PBEsol+DMFT run on HfNbSe4 (P-3m1, trigonal) finished: electronic heat capacity coefficient γ = 8.646 mJ/(mol K²)
PBEsol+DMFT run on Ti5Ge (P-62m, hexagonal) finished: electronic heat capacity coefficient γ = 21.078 mJ/(mol K²)
r2SCAN meta-GGA run on Ti(SeO3)2 (P2_1/c, monoclinic) finished: vibrational entropy (50 K) = 19.8 J/(mol K), vibrational entropy (100 K) = 56.7 J/(mol K), vibrational entropy (200 K) = 129.6 J/(mol K), vibrational entropy (298 K) = 189.9 J/(mol K), vibrational entropy (600 K) = 322.2 J/(mol K), vibrational entropy (1000 K) = 431.1 J/(mol K)
r2SCAN meta-GGA run on MgIn4Ga (C2/m) finished: cohesive energy = 2.36 eV/atom, states at Fermi level = 0.39 per eV per atom, unenhanced Sommerfeld coefficient = 5.52 mJ/(mol K²), density = 6.45 g/cm³
r2SCAN meta-GGA run on ScMg3Zr3 (P6_3/m, hexagonal) finished: energy above hull = 75 meV/atom, cohesive energy = 3.71 eV/atom, states at Fermi level = 0.83 per eV per atom, unenhanced Sommerfeld coefficient = 13.65 mJ/(mol K²), density = 4.07 g/cm³
PBEsol+DMFT run on Hf2VC3 (I4/mmm, tetragonal), (110)-oriented surface, 4.5 Å thick film finished: electronic heat capacity coefficient γ = 5.880 mJ/(mol K²)
PBEsol+DMFT run on Hf2ZrVN2 (Pm, monoclinic), in the Hf2TiVN2 lattice finished: electronic heat capacity coefficient γ = 6.216 mJ/(mol K²)
harmonic phonons in HSE06 (as a correction to r2SCAN's) run on TeO2 (P3221), element: O finished: ratio of the lowest phonon gap's upper edge to its lower (1 if there is no gap) by HSE06 = 1.3, zero-point energy by HSE06 = 63.5 meV per atom, vibrational entropy at 298 K by HSE06 = 70.2 J/(mol K), harmonic heat capacity at 298 K by HSE06 = 57.9 J/(mol K), mean frequency of O's phonons by HSE06 = 422 cm⁻¹, mean force constant of O by HSE06 = 217 N/m [measured: TeO2 (P41212): heat capacity 66.5 J/(mol K) (298 K); TeO2 (tetragonal, P41212): standard entropy 70.1 J/(mol K) (298 K)]
r2SCAN meta-GGA run on CuCo3Sn2S8 (Imm2, orthorhombic) finished: isochoric heat capacity (50 K) = 59 J/(mol K), isochoric heat capacity (100 K) = 160 J/(mol K), isochoric heat capacity (200 K) = 273 J/(mol K), isochoric heat capacity (298 K) = 311 J/(mol K), isochoric heat capacity (600 K) = 339 J/(mol K), isochoric heat capacity (1000 K) = 346 J/(mol K)
r2SCAN meta-GGA run on Mo2CoNi (Pmm2) finished: energy above hull = 98 meV/atom, cohesive energy = 5.08 eV/atom, states at Fermi level = 0.68 per eV per atom, unenhanced Sommerfeld coefficient = 6.40 mJ/(mol K²), density = 9.95 g/cm³
r2SCAN+rVV10 run on Ag3Cl3F (Cmcm, orthorhombic) finished: energy above hull = 23 meV/atom, cohesive energy = 2.84 eV/atom, states at Fermi level = 0.36 per eV per atom, unenhanced Sommerfeld coefficient = 5.88 mJ/(mol K²), density = 5.20 g/cm³
r2SCAN meta-GGA run on Sr2Ge3O8 (C2/m, monoclinic) finished: vibrational entropy (50 K) = 16 J/(mol K), vibrational entropy (100 K) = 58 J/(mol K), vibrational entropy (200 K) = 156 J/(mol K), vibrational entropy (298 K) = 242 J/(mol K), vibrational entropy (600 K) = 434 J/(mol K), vibrational entropy (1000 K) = 592 J/(mol K)
r2SCAN+rVV10 run on La4Ni4Bi3Sb5 (P-4m2, tetragonal) finished: energy above hull = 11 meV/atom, cohesive energy = 4.45 eV/atom, states at Fermi level = 0.63 per eV per atom, unenhanced Sommerfeld coefficient = 23.8 mJ/(mol K²), density = 8.43 g/cm³, formation energy with spin-orbit coupling = -0.816 eV/atom
r2SCAN meta-GGA run on Y2Zn2Ga3 (Cmcm, orthorhombic) finished: energy above hull = 7 meV/atom, cohesive energy = 3.46 eV/atom, states at Fermi level = 0.27 per eV per atom, unenhanced Sommerfeld coefficient = 4.41 mJ/(mol K²), density = 6.35 g/cm³
PBEsol+DMFT run on RuCo6 (R-3, rhombohedral) finished: electronic heat capacity coefficient γ = 74.27 mJ/(mol K²)
r2SCAN+rVV10 run on RbPtUSe3 (Cmcm, orthorhombic) finished: energy above hull = 34 meV/atom, cohesive energy = 4.74 eV/atom, states at Fermi level = 0.43 per eV per atom, unenhanced Sommerfeld coefficient = 6.06 mJ/(mol K²), density = 7.84 g/cm³, formation energy with spin-orbit coupling = -1.224 eV/atom